formula; symmetry; method; Ir–neighbour distance averaged over the 8 closest atoms [angstrom]
Mo₂Ru₂CoIrSi₆; Fmm2; r²SCAN; 2.497